Computed values

Within DFT-PBEsol, In2BiSbS6 in Pmn2_1 (+1.5% biaxial strain parallel to (100)) is found to have a lowest q = 0 optical phonon frequency ν_opt (minus sign if imaginary) of 20.43 cm-1.
Y12Co6Cu in Im-3 was studied in DFT-r2SCAN, where its magnetic moment per atom equals 0.13 μ_B/atom.
Within r2SCAN+rVV10, PbSi2CGe2 in Imm2 (remark: doubtful: it includes the strain energy of another functional's geometry) is found to have a ΔH_f of 0.45 eV per atom.
Within DFT (LDA), KCuH2 in I-42d is found to have a calculated lowest direct bandgap of 2.109 eV.
YSe2 in Immm was studied in r2SCAN+rVV10, where its magnetic moment per atom equals 0.00 μ_B/atom.
Within DFT-r2SCAN, Sr3Pd4Sn4 in C2/m is found to have an average net Bader charge per Sr atom of 1.43 e, an average net Bader charge per Pd atom of -0.89 e and an average net Bader charge per Sn atom of -0.18 e.
A bismuth self-interstitial in Bi2Si3O9 in P6_3/m was studied in r2SCAN with HSE06 band edges (remark: further charges may be stable), where its (1−/2−) level relative to the valence band maximum equals 4.66 eV.
Cs2ZrI5Br in I4mm was studied in r2SCAN+rVV10, where its electron density-of-states effective mass equals 2.4 m_e, its effective density of states at the conduction band edge at room temperature equals 9.6e+19 cm⁻³, its energy offset of the second conduction band from the first equals 0.05 eV, its hole effective mass equals 1.2 m_e, its hole DOS effective mass equals 3.0 m_e and its effective density of states at the valence band edge at room temperature equals 1.3e+20 cm⁻³.